DFT results

PBEsol gives NaAuS2 (sodium gold sulfide) (No. 63) a conventional cell volume of 409.1 Å³, a number of atoms in the cell of 16 and a volume per atom of 25.57 Å³.

PBEsol gives Ge2SnSi3C6 (P1) a conventional cell volume of 144.8 Å³ and a number of atoms in the cell of 12.